First-principles data

MgInZrN3 (Pmma) by r2SCAN -> total magnetic moment per formula unit 0.00 μB
δ′-SrSiO3 (P21/c) by r2SCAN -> total magnetic moment per formula unit 0.00 μB
Ca2Ge2ICl5 (P3m1) by r2SCAN -> total magnetic moment per formula unit 0.00 μB
Sr2AlSi2O6N (P-421m) by r2SCAN+rVV10 -> total magnetic moment per formula unit 0.00 μB